Calculated properties

C12H18Cl2N2PdS in P-1 by r²SCAN+rVV10 → number of electrons in occupied 2p states per N atom 3.5, barycentre of the filled part of the N 2p band referenced to the valence band edge E_v -4.68 eV, number of electrons in occupied 1s states per H atom 0.7, barycentre of the filled part of the H 1s band referenced to the valence band edge E_v -5.43 eV, number of electrons in occupied 4d states per Pd atom 8.8, barycentre of the filled part of the Pd 4d band referenced to the valence band edge E_v -1.57 eV
triclinic CuC3N2H4Cl3 in No. 2 by r²SCAN+rVV10 → number of electrons in occupied 3d states per Cu atom 9.4, barycentre of the filled part of the Cu 3d band referenced to the valence band edge E_v -1.93 eV, number of electrons in occupied 2p states per C atom 2.7, barycentre of the filled part of the C 2p band referenced to the valence band edge E_v -5.46 eV, number of electrons in occupied 2p states per N atom 3.1, barycentre of the filled part of the N 2p band referenced to the valence band edge E_v -6.80 eV